Simulation summary

Si-I was studied in DFT (r2SCAN), where its calculated bandgap equals 0.8 eV. As measured, it has a band gap of 1.11 eV (diamond, 298 K).

Within DFT (r2SCAN), LiEr2NS2 (P-3m1) is found to have a crystal density of 6.69 g/cm^3 and an energy relative to the most stable decomposition products of 97 meV/atom.

Within PW91, antifluorite K2Se (Fm-3m) (on the lattice of K2S) is found to have a calculated bandgap of 2.4 eV.

CaTl3 intermetallic (Pm-3m) was studied in DFT (r2SCAN), where its formation energy per atom equals -0.3 eV/atom.

Within DFT-PBEsol, NbTiCN (P3m1) is found to have an elastic-constant Debye temperature TD of 643.8 K.

Within Boltzmann equation in r2SCAN, NaCuO2 (Pnma) (temperature: 300) is found to have a lattice thermal conductivity (κxx + κyy + κzz)/3 at 300 K (r2SCAN, BTE) of 13.22 W/(m·K).

Within r2SCAN+rVV10, Sr2Ni5Si3 (strontium nickel silicide) (P-3m1) is found to have a formation energy per atom of -0.5 eV/atom.

Within the Bethe-Salpeter equation (on r2SCAN's bands), MoHg2O2F4 (P1) is found to have an Eb^BSE (lowest singlet exciton) of 0.873 eV, an energy of the first bright exciton relative to the lowest singlet exciton of 0.000 meV, an offset above S1 of the lowest singlet exciton that is not optically dark of 0.000 meV, a first bright exciton's total oscillator strength of 0.12 per nm³, a polarization-maximized oscillator strength of the lowest bright excitonic transition of 0.4 per nm³ and an exciton singlet–triplet splitting of 174.5 meV.

Within rev-vdW-DF2, SrCP2 (R-3m) (remark: doubtful) is found to have a conduction-band effective mass of 0.26 m_0.

Within DFT-PBEsol, TiTaCu2 intermetallic (Pmmm) is found to have a formation energy per atom of 0.0 eV/atom.

Within DFT-PBEsol, Sc3Ti2Sb3 (scandium titanium antimonide) (P6_3/mcm) is found to have a crystal density of 6.10 g/cm^3 and a N(EF) of 0.54 per eV per atom.

Within r2SCAN+rVV10, TlRbP2Se6 (Imm2) is found to have an atomic volume of 29 Å3/atom.